Task: estimate the r2SCAN+rVV10 result for PtTe2F in C2/m, monoclinic.
Answer: F-site Vzz 14.2 ×10²¹ V/m² and fluorine electric field gradient (EFG) asymmetry parameter 0.05

Task: estimate the r2SCAN+rVV10 result for NaTl3Pa2Te6 (sodium thallium protactinium telluride) in C2/m, monoclinic.
Answer: Na-site Vzz 0.49 ×10²¹ V/m², sodium electric field gradient (EFG) asymmetry parameter 0.15, Na NQCC (absolute value) 1.24 MHz and max. NQR freq. (Na) 0.620 MHz

Task: estimate the DFT (r2SCAN) result for CoNi14As in Amm2.
Answer: Co-site Vzz 2.57 ×10²¹ V/m², cobalt electric field gradient (EFG) asymmetry parameter 0.18, Co NQCC (absolute value) 26.1 MHz, max. NQR freq. (Co) 5.58 MHz, As-site Vzz 0.96 ×10²¹ V/m² and arsenic electric field gradient (EFG) asymmetry parameter 0.60

Q: What does DFT (r2SCAN) give for LuVO4 (lutetium vanadium oxide) in Cmcm, orthorhombic?
A: The Lu-site Vzz is 16.1 ×10²¹ V/m², the lutetium electric field gradient (EFG) asymmetry parameter is 0.31, the Lu NQCC (absolute value) is 1362 MHz, the max. NQR freq. (Lu) is 289 MHz, the V-site Vzz is 1.32 ×10²¹ V/m² and the vanadium electric field gradient (EFG) asymmetry parameter is 0.10.

Task: estimate the DFT (r2SCAN) result for the Rh-In-Ga compound Rh3InGa2 in P4/mmm, tetragonal.
Answer: In-site Vzz -5.29 ×10²¹ V/m², indium electric field gradient (EFG) asymmetry parameter 0.00, In NQCC (absolute value) 98.8 MHz, max. NQR freq. (In) 16.5 MHz, Ga-site Vzz -0.77 ×10²¹ V/m² and gallium electric field gradient (EFG) asymmetry parameter 0.00

Task: estimate the r2SCAN+rVV10 result for Sn4As6P in Cc, monoclinic.
Answer: P-site Vzz 0.83 ×10²¹ V/m² and phosphorus electric field gradient (EFG) asymmetry parameter 0.46

Q: What does DFT (r2SCAN) give for the Zr-Co-Ni compound Zr2Co3Ni in R-3m, rhombohedral?
A: The Zr-site Vzz is -1.68 ×10²¹ V/m², the zirconium electric field gradient (EFG) asymmetry parameter is 0.00, the Zr NQCC (absolute value) is 7.14 MHz, the max. NQR freq. (Zr) is 2.14 MHz, the Co-site Vzz is 1.87 ×10²¹ V/m² and the cobalt electric field gradient (EFG) asymmetry parameter is 0.77.

Task: estimate the DFT (r2SCAN) result for the Pd-Rh-Sn compound Pd2RhSn in P4/mmm, tetragonal.
Answer: Pd-site Vzz -4.73 ×10²¹ V/m², palladium electric field gradient (EFG) asymmetry parameter 0.31, Pd NQCC (absolute value) 75.5 MHz, max. NQR freq. (Pd) 22.3 MHz, Rh-site Vzz -6.09 ×10²¹ V/m² and rhodium electric field gradient (EFG) asymmetry parameter 0.00

Task: estimate the r2SCAN+rVV10 result for Tl2Ca(SeO3)2 in C2/m.
Answer: Se-site Vzz -33.1 ×10²¹ V/m² and selenium electric field gradient (EFG) asymmetry parameter 0.03

Task: estimate the DFT (r2SCAN) result for Tl2Ag2NpS4 (thallium silver neptunium sulfide) in C2/m, monoclinic.
Answer: Tl-site Vzz -5.73 ×10²¹ V/m², thallium electric field gradient (EFG) asymmetry parameter 0.02, Ag-site Vzz 1.54 ×10²¹ V/m² and silver electric field gradient (EFG) asymmetry parameter 0.82

Task: estimate the DFT (r2SCAN) result for the Mn-Fe compound MnFe in P4/mmm, tetragonal.
Answer: Mn-site Vzz -4.78 ×10²¹ V/m², manganese electric field gradient (EFG) asymmetry parameter 0.00, Mn NQCC (absolute value) 38.1 MHz, max. NQR freq. (Mn) 11.4 MHz, Fe-site Vzz 2.22 ×10²¹ V/m² and iron electric field gradient (EFG) asymmetry parameter 0.00

Task: estimate the DFT (r2SCAN) result for ordered La3Mg0.5Zn1.5 in P21/m, monoclinic.
Answer: Mg-site Vzz 0.34 ×10²¹ V/m², magnesium electric field gradient (EFG) asymmetry parameter 0.03, Mg NQCC (absolute value) 1.65 MHz and max. NQR freq. (Mg) 0.495 MHz

Q: What does DFT (r2SCAN) give for Ti3Ni4Bi2Sb2 (titanium nickel bismuth antimonide) in I-42m, tetragonal?
A: The Ni-site Vzz is -3.57 ×10²¹ V/m², the nickel electric field gradient (EFG) asymmetry parameter is 0.37, the Ni NQCC (absolute value) is 14.0 MHz, the max. NQR freq. (Ni) is 7.14 MHz, the Bi-site Vzz is 22.6 ×10²¹ V/m² and the bismuth electric field gradient (EFG) asymmetry parameter is 0.06.

Task: estimate the DFT (r2SCAN) result for FeCoAlB2 in Amm2.
Answer: Fe-site Vzz -0.85 ×10²¹ V/m², iron electric field gradient (EFG) asymmetry parameter 0.68, Co-site Vzz 7.92 ×10²¹ V/m², cobalt electric field gradient (EFG) asymmetry parameter 0.72, Co NQCC (absolute value) 80.4 MHz and max. NQR freq. (Co) 16.3 MHz

Q: What does DFT (r2SCAN) give for YZr2Cu4Ge4 (yttrium zirconium copper germanide) in Immm, orthorhombic?
A: The Y-site Vzz is -0.42 ×10²¹ V/m², the yttrium electric field gradient (EFG) asymmetry parameter is 0.46, the Zr-site Vzz is 3.67 ×10²¹ V/m², the zirconium electric field gradient (EFG) asymmetry parameter is 0.45, the Zr NQCC (absolute value) is 15.6 MHz and the max. NQR freq. (Zr) is 4.52 MHz.

Q: What does r2SCAN+rVV10 give for MnVS4 in P2/m?
A: The Mn-site Vzz is 1.98 ×10²¹ V/m², the manganese electric field gradient (EFG) asymmetry parameter is 0.03, the Mn NQCC (absolute value) is 15.8 MHz, the max. NQR freq. (Mn) is 4.74 MHz, the V-site Vzz is 4.34 ×10²¹ V/m² and the vanadium electric field gradient (EFG) asymmetry parameter is 0.39.

Task: estimate the r2SCAN+rVV10 result for the Ba-Sc-Bi compound BaScBi2 in C2/m, monoclinic.
Answer: Ba-site Vzz 2.60 ×10²¹ V/m², barium electric field gradient (EFG) asymmetry parameter 0.40, Ba NQCC (absolute value) 14.9 MHz, max. NQR freq. (Ba) 7.62 MHz, Sc-site Vzz 1.57 ×10²¹ V/m² and scandium electric field gradient (EFG) asymmetry parameter 0.72

Q: What does DFT (r2SCAN) give for Fe2CoCuN in P4/mmm?
A: The Fe-site Vzz is -7.09 ×10²¹ V/m², the iron electric field gradient (EFG) asymmetry parameter is 0.76, the Co-site Vzz is -4.23 ×10²¹ V/m², the cobalt electric field gradient (EFG) asymmetry parameter is 0.00, the Co NQCC (absolute value) is 42.9 MHz and the max. NQR freq. (Co) is 9.20 MHz.

Task: estimate the DFT (r2SCAN) result for Mg3Sc2UN6 in C2/m.
Answer: Sc-site Vzz 1.44 ×10²¹ V/m², scandium electric field gradient (EFG) asymmetry parameter 0.06, Sc NQCC (absolute value) 7.67 MHz, max. NQR freq. (Sc) 1.64 MHz, U-site Vzz 22.6 ×10²¹ V/m² and uranium electric field gradient (EFG) asymmetry parameter 0.00

Q: What does DFT (r2SCAN) give for IrPdAs (iridium palladium arsenide) in P4/nmm, tetragonal?
A: The As-site Vzz is -9.80 ×10²¹ V/m², the arsenic electric field gradient (EFG) asymmetry parameter is 0.00, the As NQCC (absolute value) is 73.7 MHz and the max. NQR freq. (As) is 36.9 MHz.

Q: What does r2SCAN+rVV10 give for Sr8BiSb3I4 in R-3m, rhombohedral?
A: The Bi-site Vzz is 13.6 ×10²¹ V/m², the bismuth electric field gradient (EFG) asymmetry parameter is 0.00, the Bi NQCC (absolute value) is 138 MHz, the max. NQR freq. (Bi) is 23.1 MHz, the Sb-site Vzz is 6.07 ×10²¹ V/m² and the antimony electric field gradient (EFG) asymmetry parameter is 0.10.

Task: estimate the DFT (r2SCAN) result for the Li-Cu-Zn compound LiCuZn6 in Pmm2, orthorhombic.
Answer: Li-site Vzz -0.03 ×10²¹ V/m², Cu-site Vzz 0.70 ×10²¹ V/m², copper electric field gradient (EFG) asymmetry parameter 0.45, Cu NQCC (absolute value) 3.72 MHz and max. NQR freq. (Cu) 1.92 MHz

Task: estimate the r2SCAN+rVV10 result for TlCdScTe3 in P21/m.
Answer: Tl-site Vzz 7.21 ×10²¹ V/m², thallium electric field gradient (EFG) asymmetry parameter 0.17, Cd-site Vzz -2.94 ×10²¹ V/m², cadmium electric field gradient (EFG) asymmetry parameter 0.33, Sc-site Vzz 1.04 ×10²¹ V/m² and scandium electric field gradient (EFG) asymmetry parameter 0.17

Q: What does DFT (r2SCAN) give for ordered Rh2As0.5P0.5 in P4/mmm, tetragonal?
A: The P-site Vzz is -0.36 ×10²¹ V/m² and the phosphorus electric field gradient (EFG) asymmetry parameter is 0.00.